First-principles data

[MACE-MPA-0 (machine-learned potential)] CoCuAs in P4/nmm: lowest Γ-point phonon frequency excluding acoustic modes (imaginary reported as negative) = 50.79 1/cm
[SevenNet-l3i5+D3(BJ) (machine-learned potential)] Zn3Bi2S2Cl8 in C2/m: lowest Γ-point phonon frequency excluding acoustic modes (imaginary reported as negative) = -50.46 1/cm
[MACE-MPA-0 (machine-learned potential)] Ga₃Al₃N₄As₂ in P3m1: lowest Γ-point phonon frequency excluding acoustic modes (imaginary reported as negative) = 47.28 1/cm
[HSE06] BaBiO2I in I4mm: lowest Γ-point phonon frequency excluding acoustic modes (imaginary reported as negative) = 49.00 1/cm
[HSE06] MgAg₂Cu in I4/mmm, +1.2% biaxial strain in the (110) plane: lowest Γ-point phonon frequency excluding acoustic modes (imaginary reported as negative) = 81.84 1/cm
[MACE-MPA-0 (machine-learned potential)] cobalt distannide in Fm-3m, -1% biaxial strain in the (001) plane: lowest Γ-point phonon frequency excluding acoustic modes (imaginary reported as negative) = 144.8 1/cm
[HISS+SOC] Ta₃In in P4/mmm, +2.4% biaxial strain in the (100) plane: lowest Γ-point phonon frequency excluding acoustic modes (imaginary reported as negative) = 107.5 1/cm
[PET-OMat-S (machine-learned potential)] Cu₂Ga₂GeO₆ in C2/m, at 9 GPa: lowest Γ-point phonon frequency excluding acoustic modes (imaginary reported as negative) = 89.61 1/cm
[r2SCAN] In₂GaSb₃ in C2/m (remark: doubtful: it relaxed to a cell whose proportions differ from the given one's by over 8%): lowest Γ-point phonon frequency excluding acoustic modes (imaginary reported as negative) = 15.26 1/cm
[PBEsol] RhPtCu₄ in P4/mmm: lowest Γ-point phonon frequency excluding acoustic modes (imaginary reported as negative) = 81.79 1/cm, 300 K lattice-scattering resistivity in the basal plane = 6.683 μΩ-cm, phonon-limited electrical resistivity ρ_c at 300 K = 12.95 μΩ-cm, EPC constant λ = 0.248, mean free path of electrons at 300 K = 12.13 nm
[PBEsol] Cs₃Cl₂Br in P-6m2, +1.6% uniaxial strain along [0001], other dimensions held: lowest Γ-point phonon frequency excluding acoustic modes (imaginary reported as negative) = 33.04 1/cm, mean electronic dielectric constant ε_∞ = 2.561, orientationally averaged refractive index in the long-wavelength limit = 1.600, birefringence (n_e − n_o) = 0.038
[r2SCAN] KRbMg₂As₂ in P4mm: lowest Γ-point phonon frequency excluding acoustic modes (imaginary reported as negative) = 78.96 1/cm, average lattice thermal conductivity at 300 K = 3.049 W m⁻¹ K⁻¹, lattice thermal conductivity perpendicular to the c axis at 300 K = 4.070 W m⁻¹ K⁻¹, lattice contribution to the c-axis thermal conductivity at 300 K = 1.006 W m⁻¹ K⁻¹, orientation-averaged phonon thermal conductivity at 300 K for isotopically pure material = 3.103 W m⁻¹ K⁻¹
[r2SCAN] NbV4Co in F-43m (remark: doubtful): lowest Γ-point phonon frequency excluding acoustic modes (imaginary reported as negative) = 128.6 1/cm
[r²SCAN+D3(BJ)] In4TeSe2S in Cm, -4.5% biaxial strain in the (100) plane, other dimensions held: lowest Γ-point phonon frequency excluding acoustic modes (imaginary reported as negative) = 40.18 1/cm
[PBEsol] InGa₄P₂As₃ in R3m: lowest Γ-point phonon frequency excluding acoustic modes (imaginary reported as negative) = 40.99 1/cm
[PET-OMat-S (machine-learned potential)] In₄GaP₂Sb₃ in R3m, +1.6% biaxial strain in the (0001) plane: lowest Γ-point phonon frequency excluding acoustic modes (imaginary reported as negative) = 24.88 1/cm